DFT results

Y₂ZrO₅ (P1̄); LDA; magnetic moment: 0.00 μB/formula unit
Dy₂IrGa₃ (P6₃/mmc); r²SCAN (remark: 4f moments left out; the magnetic order is undecided); magnetic moment: 0.27 μB/formula unit
NiCr₂GeO₆ (R3); r²SCAN; magnetic moment: 4.0 μB/formula unit
SrPtCd₄ (P6̄m2); r²SCAN; magnetic moment: 0.00 μB/formula unit